r2SCAN predicts that TiCrSi4 [P2] has an electrons per atom (filled shells, Ti 3d) of 3.3, a band centre from the Fermi level (filled shells, Ti 3d) of -2.17 eV, an electrons per atom (filled shells, Cr 3d) of 5.5, a band centre from the Fermi level (filled shells, Cr 3d) of -2.19 eV, an electrons per atom (filled shells, Si 3p) of 2.7 and a band centre from the Fermi level (filled shells, Si 3p) of -4.70 eV.

r2SCAN predicts that Ta3V3Rh2 [R32] has an electrons per atom (filled shells, Ta 5d) of 4.0, a band centre from the Fermi level (filled shells, Ta 5d) of -2.48 eV, an electrons per atom (filled shells, V 3d) of 3.9, a band centre from the Fermi level (filled shells, V 3d) of -1.76 eV, an electrons per atom (filled shells, Rh 4d) of 8.1 and a band centre from the Fermi level (filled shells, Rh 4d) of -3.59 eV.

r2SCAN gives ScNbCu [P4/nmm] an electrons per atom (filled shells, Sc 3d) of 1.9, a band centre from the Fermi level (filled shells, Sc 3d) of -1.61 eV, an electrons per atom (filled shells, Nb 4d) of 4.4, a band centre from the Fermi level (filled shells, Nb 4d) of -1.60 eV, an electrons per atom (filled shells, Cu 3d) of 9.7 and a band centre from the Fermi level (filled shells, Cu 3d) of -3.08 eV.

r2SCAN gives Hf2Rh6B [Fm-3m] an electrons per atom (filled shells, Hf 5d) of 2.8, a band centre from the Fermi level (filled shells, Hf 5d) of -3.02 eV, an electrons per atom (filled shells, Rh 4d) of 8.2, a band centre from the Fermi level (filled shells, Rh 4d) of -2.96 eV, an electrons per atom (filled shells, B 2p) of 2.4 and a band centre from the Fermi level (filled shells, B 2p) of -5.07 eV.

r2SCAN predicts that BaPd5Ge2 [Immm] has an electrons per atom (filled shells, Ge 4p) of 2.9 and a band centre from the Fermi level (filled shells, Ge 4p) of -3.80 eV.

r2SCAN+rVV10 gives NaPb2GaI6 [R3] an electrons per atom (filled shells, Pb 6s) of 2.0, a band centre from the valence band top (filled shells, Pb 6s) of -7.59 eV, an electrons per atom (filled shells, Pb 6p) of 1.6, an electrons per atom (filled shells, Ga 4s) of 2.0, a band centre from the valence band top (filled shells, Ga 4s) of -3.39 eV and an electrons per atom (filled shells, Ga 4p) of 1.1.

r2SCAN+rVV10 gives RbBaTaSe4 [P21/m] an electrons per atom (filled shells, Rb 4p) of 6.0, a band centre from the valence band top (filled shells, Rb 4p) of -10.20 eV, an electrons per atom (filled shells, Ba 5p) of 6.0, a band centre from the valence band top (filled shells, Ba 5p) of -12.32 eV, an electrons per atom (filled shells, Ta 5d) of 3.7 and an electrons per atom (filled shells, Se 4p) of 4.8.

r2SCAN predicts that Ca2Al [Pnma] has an electrons per atom (filled shells, Al 3p) of 3.4 and a band centre from the Fermi level (filled shells, Al 3p) of -0.97 eV.

r2SCAN+rVV10 predicts that Cs2AgTaS4 [Fddd] has an electrons per atom (filled shells, Cs 5p) of 6.0, a band centre from the valence band top (filled shells, Cs 5p) of -7.71 eV, an electrons per atom (filled shells, Ag 4d) of 9.8, a band centre from the valence band top (filled shells, Ag 4d) of -3.33 eV, an electrons per atom (filled shells, Ta 5d) of 3.7 and an electrons per atom (filled shells, S 3p) of 4.8.

r2SCAN predicts that Cs3HgH5 [I4/mcm] has an electrons per atom (filled shells, Cs 5p) of 6.0, a band centre from the valence band top (filled shells, Cs 5p) of -8.58 eV, an electrons per atom (filled shells, Hg 5d) of 9.9, a band centre from the valence band top (filled shells, Hg 5d) of -6.51 eV, an electrons per atom (filled shells, H 1s) of 1.6 and a band centre from the valence band top (filled shells, H 1s) of -1.97 eV.

r2SCAN gives Ba2Au2Zn3 [C2/m] an electrons per atom (filled shells, Ba 5p) of 6.0, a band centre from the Fermi level (filled shells, Ba 5p) of -14.18 eV, an electrons per atom (filled shells, Au 5d) of 9.8, a band centre from the Fermi level (filled shells, Au 5d) of -4.93 eV, an electrons per atom (filled shells, Zn 3d) of 10 and a band centre from the Fermi level (filled shells, Zn 3d) of -7.49 eV.

r2SCAN predicts that Sr2RhAl3 [P63/mmc] has an electrons per atom (filled shells, Rh 4d) of 8.6, a band centre from the Fermi level (filled shells, Rh 4d) of -2.18 eV, an electrons per atom (filled shells, Al 3p) of 2.5 and a band centre from the Fermi level (filled shells, Al 3p) of -2.29 eV.

r2SCAN+U predicts that Ba3CoRu2O9 [Cmcm] has an electrons per atom (filled shells, Ba 5p) of 5.9, a band centre from the valence band top (filled shells, Ba 5p) of -11.32 eV, an electrons per atom (filled shells, Co 3d) of 7.1, a band centre from the valence band top (filled shells, Co 3d) of -3.12 eV, an electrons per atom (filled shells, Ru 4d) of 5.7 and a band centre from the valence band top (filled shells, Ru 4d) of -4.25 eV.

r2SCAN predicts that LaTiTaGe2 [I-4m2] has an electrons per atom (filled shells, La 5d) of 2.2, a band centre from the Fermi level (filled shells, La 5d) of -2.37 eV, an electrons per atom (filled shells, La 4f) of 0.2, a band centre from the Fermi level (filled shells, La 4f) of -1.51 eV, an electrons per atom (filled shells, Ti 3d) of 2.8 and a band centre from the Fermi level (filled shells, Ti 3d) of -1.22 eV.

r2SCAN+rVV10 predicts that Mn2TeSe3 [Pm] has an electrons per atom (filled shells, Mn 3d) of 5.4, a band centre from the Fermi level (filled shells, Mn 3d) of -3.53 eV, an electrons per atom (filled shells, Te 5s) of 1.9, a band centre from the Fermi level (filled shells, Te 5s) of -11.41 eV, an electrons per atom (filled shells, Te 5p) of 4.2 and a band centre from the Fermi level (filled shells, Te 5p) of -2.99 eV.

r2SCAN+rVV10 predicts that C3H6N7NaO2 [C2/c] has an electrons per atom (filled shells, H 1s) of 0.5 and a band centre from the valence band top (filled shells, H 1s) of -6.44 eV.

r2SCAN predicts that AcRh3Sn2 [P6/mmm] has an electrons per atom (filled shells, Sn 5s) of 1.2, a band centre from the Fermi level (filled shells, Sn 5s) of -8.35 eV, an electrons per atom (filled shells, Sn 5p) of 2.6 and a band centre from the Fermi level (filled shells, Sn 5p) of -3.65 eV.

r2SCAN gives CaAuAl [P21/m] an electrons per atom (filled shells, Au 5d) of 9.7, a band centre from the Fermi level (filled shells, Au 5d) of -5.28 eV, an electrons per atom (filled shells, Al 3p) of 2.7 and a band centre from the Fermi level (filled shells, Al 3p) of -2.78 eV.

r2SCAN predicts that Hf6RuAs2 [P-62m] has an electrons per atom (filled shells, Hf 5d) of 3.1, a band centre from the Fermi level (filled shells, Hf 5d) of -2.14 eV, an electrons per atom (filled shells, Ru 4d) of 7.3, a band centre from the Fermi level (filled shells, Ru 4d) of -2.87 eV, an electrons per atom (filled shells, As 4s) of 1.5 and a band centre from the Fermi level (filled shells, As 4s) of -12.00 eV.

r2SCAN+U gives Sr2MnSnO6 [P4/mmm] an electrons per atom (filled shells, Mn 3d) of 4.8, a band centre from the valence band top (filled shells, Mn 3d) of -4.16 eV, an electrons per atom (filled shells, Sn 5s) of 0.5, a band centre from the valence band top (filled shells, Sn 5s) of -7.23 eV, an electrons per atom (filled shells, Sn 5p) of 0.9 and a band centre from the valence band top (filled shells, Sn 5p) of -4.38 eV.

r2SCAN predicts that AgSnGeO5 [C2/c] has an electrons per atom (filled shells, Ag 4d) of 9.4, a band centre from the valence band top (filled shells, Ag 4d) of -2.63 eV, an electrons per atom (filled shells, Sn 5s) of 0.6, a band centre from the valence band top (filled shells, Sn 5s) of -7.06 eV, an electrons per atom (filled shells, Sn 5p) of 0.9 and a band centre from the valence band top (filled shells, Sn 5p) of -4.43 eV.

r2SCAN predicts that Na2PbUS4 [P2/m] has an electrons per atom (filled shells, Pb 6s) of 1.9, a band centre from the valence band top (filled shells, Pb 6s) of -7.11 eV, an electrons per atom (filled shells, Pb 6p) of 1.5, an electrons per atom (filled shells, U 6d) of 2.3, an electrons per atom (filled shells, U 5f) of 2.9 and a band centre from the valence band top (filled shells, U 5f) of -0.93 eV.

r2SCAN predicts that Sc4GaTe [Pnma] has an electrons per atom (filled shells, Te 5s) of 1.7, a band centre from the Fermi level (filled shells, Te 5s) of -12.74 eV, an electrons per atom (filled shells, Te 5p) of 4.6 and a band centre from the Fermi level (filled shells, Te 5p) of -4.55 eV.

r2SCAN+rVV10 gives C6H6CoNO3P [P-1] an electrons per atom (filled shells, N 2p) of 3.2, a band centre from the valence band top (filled shells, N 2p) of -5.39 eV, an electrons per atom (filled shells, H 1s) of 0.6, a band centre from the valence band top (filled shells, H 1s) of -6.59 eV, an electrons per atom (filled shells, Co 3d) of 7.2 and a band centre from the valence band top (filled shells, Co 3d) of -1.98 eV.

r2SCAN gives YIrCuSi2 [I-4m2] an electrons per atom (filled shells, Y 4d) of 2.2, a band centre from the Fermi level (filled shells, Y 4d) of -2.94 eV, an electrons per atom (filled shells, Ir 5d) of 8.2, a band centre from the Fermi level (filled shells, Ir 5d) of -3.46 eV, an electrons per atom (filled shells, Cu 3d) of 9.7 and a band centre from the Fermi level (filled shells, Cu 3d) of -3.86 eV.

r2SCAN predicts that Ca2InSbN [P4/mmm] has an electrons per atom (filled shells, In 5s) of 1.4, a band centre from the Fermi level (filled shells, In 5s) of -5.25 eV, an electrons per atom (filled shells, In 5p) of 1.5, a band centre from the Fermi level (filled shells, In 5p) of -3.83 eV, an electrons per atom (filled shells, Sb 5s) of 1.7 and a band centre from the Fermi level (filled shells, Sb 5s) of -9.59 eV.

r2SCAN gives YMg3Zn [P21/m] an electrons per atom (filled shells, Y 4d) of 2.5, a band centre from the Fermi level (filled shells, Y 4d) of -1.24 eV, an electrons per atom (filled shells, Zn 3d) of 10 and a band centre from the Fermi level (filled shells, Zn 3d) of -7.50 eV.

r2SCAN gives Pt12InSn3 [P4/mmm] an electrons per atom (filled shells, Sn 5s) of 1.4, a band centre from the Fermi level (filled shells, Sn 5s) of -8.12 eV, an electrons per atom (filled shells, Sn 5p) of 2.4 and a band centre from the Fermi level (filled shells, Sn 5p) of -5.37 eV.

r2SCAN gives MnFe2Pd6 [C2/m] an electrons per atom (filled shells, Mn 3d) of 5.5, a band centre from the Fermi level (filled shells, Mn 3d) of -3.01 eV, an electrons per atom (filled shells, Fe 3d) of 6.4, a band centre from the Fermi level (filled shells, Fe 3d) of -3.78 eV, an electrons per atom (filled shells, Pd 4d) of 9.4 and a band centre from the Fermi level (filled shells, Pd 4d) of -3.07 eV.

r2SCAN+rVV10 gives AgGaI4 [I-4] an electrons per atom (filled shells, Ag 4d) of 9.9, a band centre from the valence band top (filled shells, Ag 4d) of -2.60 eV, an electrons per atom (filled shells, Ga 4s) of 1.1, a band centre from the valence band top (filled shells, Ga 4s) of -7.04 eV, an electrons per atom (filled shells, Ga 4p) of 1.8 and an electrons per atom (filled shells, I 5p) of 5.2.

r2SCAN gives Zn4Ga2Al [R-3m] an electrons per atom (filled shells, Al 3p) of 2.6 and a band centre from the Fermi level (filled shells, Al 3p) of -4.56 eV.